Simulation summary

Na₂BiSbSe₄ (space group Cm, monoclinic) by r2SCAN, of the electrons alone, at long wavelengths -> Δn 0.885, optical refractive index 3.052
SrThP₂ (space group R3̄m, rhombohedral) by r2SCAN, of the electrons alone, at long wavelengths -> Δn 0.355, optical refractive index 3.267
hexagonal barium titanate (space group P6₃/mmc, hexagonal) by r2SCANh, of the electrons alone, at long wavelengths -> Δn 0.060, optical refractive index 2.259; vs lab value: refractive index 2.2 (hexagonal, mean index); BaTiO3 (tetragonal, P4mm): size of the birefringence 0.055 (single crystal, at 589 nm, 298 K, optically negative, nc < na)
TiSn₂O₄ (space group P4₂/mbc, tetragonal) by r2SCAN0, of the electrons alone, at long wavelengths -> Δn 0.088, optical refractive index 2.363
Ca3WO6 (space group P21/c) by r2SCANh, of the electrons alone, at long wavelengths -> Δn 0.035, optical refractive index 1.966
Ag2CdGeS4 (space group Pmn21) by r2SCANh, of the electrons alone, at long wavelengths -> Δn 0.080, optical refractive index 2.404